Simulation summary

* trigonal Sn4SbTe7 (space group No. 164): r²SCAN+rVV10 bare conduction-electron plasma energy Ep 2.57 eV, minimum principal-axis bare plasma energy ħω_p,min 2.13 eV, energy of the lowest plasmon mode 15.59 eV, total solar absorptance of an opaque surface 45 %, luminous transmittance of a 10 nm thick film 15 %, hyperbolic bandwidth 0.00 eV
* Sr2ScPd4Sn3 (space group P-4m2): r²SCAN bare conduction-electron plasma energy Ep 3.42 eV, minimum principal-axis bare plasma energy ħω_p,min 2.09 eV, energy of the lowest plasmon mode 12.01 eV, plasmonic quality factor −ε1/ε2 at 633 nm 0.44, total solar absorptance of an opaque surface 41 %, luminous transmittance of a 10 nm thick film 42 %
* La3GaSn6 (space group Cmmm): r²SCAN bare conduction-electron plasma energy Ep 3.83 eV, minimum principal-axis bare plasma energy ħω_p,min 2.73 eV, energy of the lowest plasmon mode 13.21 eV, plasmonic quality factor −ε1/ε2 at 633 nm 0.24, total solar absorptance of an opaque surface 36 %, luminous transmittance of a 10 nm thick film 24 %
* tetragonal AlVGe (space group No. 129): r²SCAN bare conduction-electron plasma energy Ep 2.76 eV, minimum principal-axis bare plasma energy ħω_p,min 1.80 eV, energy of the lowest plasmon mode 18.37 eV, total solar absorptance of an opaque surface 52 %, luminous transmittance of a 10 nm thick film 26 %, hyperbolic bandwidth 0.00 eV
* orthorhombic Al5MgSc6 (space group No. 65): r²SCAN bare conduction-electron plasma energy Ep 3.14 eV, minimum principal-axis bare plasma energy ħω_p,min 2.90 eV, energy of the lowest plasmon mode 14.16 eV, plasmonic quality factor −ε1/ε2 at 633 nm 0.08, total solar absorptance of an opaque surface 44 %, luminous transmittance of a 10 nm thick film 19 %
* Nb2RhIr3 (space group Cmmm): r²SCAN bare conduction-electron plasma energy Ep 4.13 eV, minimum principal-axis bare plasma energy ħω_p,min 3.13 eV, total solar absorptance of an opaque surface 38 %, luminous transmittance of a 10 nm thick film 10 %, hyperbolic bandwidth 0.00 eV, average imaginary part of the interband relative permittivity (800–2500 nm) 41
* monoclinic Pt4Mg7Sr3 (space group No. 12): r²SCAN bare conduction-electron plasma energy Ep 3.70 eV, minimum principal-axis bare plasma energy ħω_p,min 3.30 eV, energy of the lowest plasmon mode 7.57 eV, plasmonic quality factor −ε1/ε2 at 633 nm 0.77, total solar absorptance of an opaque surface 33 %, luminous transmittance of a 10 nm thick film 34 %
* monoclinic La6PSe2S3 (space group No. 12): r²SCAN+rVV10 bare conduction-electron plasma energy Ep 4.05 eV, minimum principal-axis bare plasma energy ħω_p,min 3.71 eV, energy of the lowest plasmon mode 2.01 eV, width of the transparent window on the high-energy side of the plasmon 0.00 eV, plasmonic quality factor −ε1/ε2 at 633 nm 0.31, total solar absorptance of an opaque surface 46 %
* orthorhombic In5ZnY6 (space group No. 65): r²SCAN bare conduction-electron plasma energy Ep 3.14 eV, minimum principal-axis bare plasma energy ħω_p,min 2.88 eV, energy of the lowest plasmon mode 12.52 eV, plasmonic quality factor −ε1/ε2 at 633 nm 0.14, total solar absorptance of an opaque surface 41 %, luminous transmittance of a 10 nm thick film 19 %
* CaMg6Ag4 (space group P-6m2): r²SCAN bare conduction-electron plasma energy Ep 5.57 eV, minimum principal-axis bare plasma energy ħω_p,min 4.78 eV, energy of the lowest plasmon mode 8.78 eV, plasmonic quality factor −ε1/ε2 at 633 nm 2.6, total solar absorptance of an opaque surface 16 %, luminous transmittance of a 10 nm thick film 40 %
* orthorhombic GaY6S4 (space group No. 63): r²SCAN bare conduction-electron plasma energy Ep 2.42 eV, minimum principal-axis bare plasma energy ħω_p,min 1.88 eV, energy of the lowest plasmon mode 14.90 eV, plasmonic quality factor −ε1/ε2 at 633 nm 0.45, total solar absorptance of an opaque surface 45 %, luminous transmittance of a 10 nm thick film 44 %
* tetragonal Ca2Sb (space group No. 129): r²SCAN+rVV10 bare conduction-electron plasma energy Ep 1.28 eV, minimum principal-axis bare plasma energy ħω_p,min 1.16 eV, energy of the lowest plasmon mode 12.76 eV, interband threshold energy Eib 0.90 eV, total solar absorptance of an opaque surface 68 %, luminous transmittance of a 10 nm thick film 48 %
* tetragonal Ag2RhY (space group No. 123): r²SCAN bare conduction-electron plasma energy Ep 2.93 eV, minimum principal-axis bare plasma energy ħω_p,min 2.86 eV, energy of the lowest plasmon mode 11.26 eV, plasmonic quality factor −ε1/ε2 at 633 nm 0.05, total solar absorptance of an opaque surface 41 %, luminous transmittance of a 10 nm thick film 18 %
* MnP-type RhSb: r²SCAN bare conduction-electron plasma energy Ep 3.58 eV, minimum principal-axis bare plasma energy ħω_p,min 3.37 eV, energy of the lowest plasmon mode 19.89 eV, total solar absorptance of an opaque surface 50 %, luminous transmittance of a 10 nm thick film 25 %, hyperbolic bandwidth 0.00 eV
* Sr2CaCu2 (space group P4/mbm): r²SCAN bare conduction-electron plasma energy Ep 2.76 eV, energy of the lowest plasmon mode 7.01 eV, plasmonic quality factor −ε1/ε2 at 633 nm 1.1, total solar absorptance of an opaque surface 34 %, luminous transmittance of a 10 nm thick film 46 %, hyperbolic bandwidth 0.00 eV
* monoclinic ZnAu4Ti (space group No. 12): r²SCAN bare conduction-electron plasma energy Ep 4.16 eV, minimum principal-axis bare plasma energy ħω_p,min 3.19 eV, energy of the lowest plasmon mode 10.84 eV, total solar absorptance of an opaque surface 46 %, luminous transmittance of a 10 nm thick film 23 %, hyperbolic bandwidth 0.00 eV